hexagonal Mn3Ge [P6_3/mmc], at a temperature of 300 K by r2SCAN meta-GGA (remark: metallic, and in good metals electrons carry most of the heat; the lattice part leaves out scattering by electrons, so may be too high) → lattice thermal conductivity (a) 9.8 W/(m K), lattice thermal conductivity (b) 9.8 W/(m K), lattice thermal conductivity (c) 10 W/(m K)
LuCuS2 [P3m1], at a temperature of 600 K by r2SCAN meta-GGA → lattice thermal conductivity 2.4 W/(m K), isotopically pure lattice thermal conductivity 2.4 W/(m K), lattice thermal conductivity in 100 nm grains 1.6 W/(m K), lattice thermal diffusivity 1.2 mm²/s, isochoric heat capacity 2.09 MJ/(m³ K), heat capacity weighted anharmonic linewidth percent of frequency 7.8